crystal & space group & case & functional & result \\
\hline
V2O5 & Cc & interstitial V & r2SCAN with HSE06 band edges & unpaired-electron count n_unp at a net charge of +5 0.00; unpaired-electron count n_unp at a net charge of +4 1; unpaired-electron count n_unp at a net charge of +3 2 \\
CsPu2F6 & #12 & - & r2SCAN & magnetization 0.60 T; spin polarisation at the Fermi level 94 % \\